ZrIrP (P21/m)
functional: r2SCAN
distance to the convex hull: 20 meV/atom
cohesive energy: 6.64 eV per atom
DOS at EF: 0.28 per eV per atom
unrenormalised electronic heat capacity coefficient: 1.98 mJ/(mol K²)
calculated density: 11.27 g/cm^3
formation energy per atom including spin-orbit coupling: -1.226 eV per atom

ordered Ga0.8Al0.2 (P4/mmm)
functional: r2SCAN
distance to the convex hull: 94 meV/atom
cohesive energy: 2.90 eV per atom
DOS at EF: 0.38 per eV per atom
unrenormalised electronic heat capacity coefficient: 0.89 mJ/(mol K²)
calculated density: 5.31 g/cm^3